Rh2In2Sn (space group P-3m1) was studied in PET-MAD-S 1.6 (machine-learned potential), where its volume of the conventional unit cell equals 95.81 Å³ and its number of atoms in the cell equals 5.

Be$_3$CdS$_2$Se$_2$ (space group R3m) was studied in DFT (PBEsol), where its volume of the unit cell (hexagonal axes, Z = 3) equals 429.3 Å³.

Y$_3$Cu$_2$PdIn$_3$ (space group P-62m) was studied in DFT (r2SCAN), where its unit cell volume (Z = 1) equals 191.4 Å³.

Within DFT (r2SCAN), MgZrAl$_2$ (space group P4/mmm) is found to have a unit cell volume of 73.20 Å³ and a number of atoms in the cell of 4.

Within PET-OMAD-S (machine-learned potential), VTaSi2 (space group Pmmm) is found to have a unit-cell volume (4 atoms) of 56.30 Å³.

Ce$_3$ON$_2$ (space group Immm) was studied in DFT (r2SCAN), where its unit-cell volume (12 atoms) equals 195.0 Å³.

Within rVV10, Ge$_2$Ga$_2$O$_5$ (space group P-3m1) is found to have a volume of the conventional unit cell of 109.8 Å³ and a number of atoms in the cell of 9.

Within DFT (PBEsol), ScAgTe$_2$ (space group P-3m1) is found to have a unit cell volume (Z = 1) of 100.2 Å³.

CrV$_2$O$_4$ (space group I4$_1$md) was studied in DFT (r2SCAN), where its unit cell volume (Z = 4) equals 272.4 Å³.

Ba$_2$Mn$_3$Sb$_2$O$_2$ (space group I4/mmm) was studied in r2SCAN+rVV10, where its unit cell volume equals 386.8 Å³ and its number of atoms in the cell equals 18.

CuGaBr$_4$ (space group I-4) was studied in DFT (r2SCAN), where its conventional cell volume equals 357.0 Å³, its number of formula units Z equals 2 and its volume per atom equals 29.75 Å³.

CuGa$_3$Se$_5$ (space group C222) was studied in r2SCAN+rVV10, where its volume of the unit cell (Z = 4) equals 835.2 Å³.

AlGaSbBi (space group I2$_1$2$_1$2$_1$) was studied in DFT (LDA), where its volume of the unit cell (Z = 4) equals 469.7 Å³.

Mn5NiP4 (space group Cmc21) was studied in DFT (PBE), where its unit cell volume equals 471.6 Å³ and its number of formula units Z equals 4.

Within DFT (r2SCAN), Rb$_2$SCl$_4$IBr (space group I4mm) is found to have a volume of the conventional unit cell of 552.4 Å³, a number of atoms in the cell of 18 and a volume per atom of 30.69 Å³.

ZrAu$_2$ (space group I4/mmm) was studied in revPBE, where its unit-cell volume equals 116.3 Å³ and its number of formula units Z equals 2.

Mo$_3$Mn (space group Cmmm) was studied in DFT (r2SCAN), where its unit cell volume equals 120.4 Å³ and its number of formula units Z equals 2.

hexagonal-diamond Ge was studied in DFT (PBEsol), where its cell volume V (4 atoms) equals 91.76 Å³.

Within r2SCAN+rVV10, Rb$_2$LuInBr$_6$ (space group P1) is found to have a volume of the unit cell (20 atoms) of 712.4 Å³ and a volume per atom of 35.62 Å³.

Within DFT (PBE), LiBiO$_3$ (space group R-3) is found to have a cell volume (hexagonal axes) of 391.5 Å³, a number of atoms in the cell of 30 and a volume per atom of 13.05 Å³.

CdAgPO$_4$ (space group I-4) was studied in MACE-MPA-0 (machine-learned potential), where its volume of the conventional unit cell (14 atoms) equals 233.6 Å³.

MgZnO$_2$ (space group P3m1) was studied in DFT (PBEsol), where its volume of the conventional unit cell equals 47.43 Å³ and its number of formula units Z equals 1.

Ba$_3$Pb$_4$Ge$_2$ (space group P-3m1) was studied in DFT (r2SCAN), where its conventional cell volume (Z = 1) equals 313.8 Å³.

Ti$_3$W$_3$Al$_2$C$_4$ (space group P-3m1) was studied in hybrid DFT (HSE06), where its unit cell volume equals 148.1 Å³, its number of atoms in the cell equals 12 and its volume per atom equals 12.34 Å³.